Calculations on BiCsSn (space group Imm2, no. 44) with PBE0 yield a calculated E_g (direct) of 1.76 eV and a theoretical density of 5.82 g/cm^3.
With HSE, we obtain for defect chalcopyrite CdGa2S4 (space group I-4, no. 82) a calculated E_g (direct) of 3.31 eV. Measurements on it find a smallest direct gap of 3.25 eV (thiogallate, 300 K, forbidden transition, optical).
With r2SCANh, we obtain for F6GeLiNa (space group R3, no. 146) a calculated E_g (direct) of 8.58 eV, a theoretical density of 3.44 g/cm^3 and an energy relative to competing phases of 33 meV/atom.
With HSE, we obtain for Rb2MgBeF6 (space group Fm-3m) a calculated E_g (direct) of 9.76 eV.